First-principles data

chalcopyrite CdGeP<sub>2</sub> (I-42d, #122) | HSE06 | volume of the conventional unit cell (Z = 4) 359.8 Å³
ZrTi<sub>2</sub>Ru (P4/mmm, #123) | r2SCAN | unit cell volume 68.48 Å³ | number of atoms in the cell 4
ZrNb<sub>2</sub>O<sub>5</sub> (R-3, #148) | r2SCAN | unit-cell volume (hexagonal axes) 3266 Å³ | number of formula units Z 30
Ba2UNbO6 (C2/m) | r2SCAN+U | unit cell volume (Z = 2) 312.8 Å³
BePtBr<sub>6</sub> (Cm, #8) | r2SCAN | cell volume (16 atoms) 497.0 Å³
ZnHg<sub>3</sub>S<sub>4</sub> (Amm2, #38) | HSE06 | conventional cell volume 409.3 Å³ | number of formula units Z 2
Mo<sub>2</sub>Ru<sub>4</sub>IrAl (R-3m, #166) | PBEsol | unit cell volume (hexagonal axes) 337.8 Å³ | number of formula units Z 3
Rb2CrF5 (P4/mmm) | HSE03 | unit cell volume (8 atoms) 155.4 Å³ | volume per atom 19.42 Å³